{"compound": "cubic perovskite SrNbO₃", "space_group": "Pm3̄m, #221", "system": "thickness: 50", "method": "FDTD", "share of daylight passed [%]": 72.3, "share of sunlight's power passed [%]": 49, "selectivity": 1.48}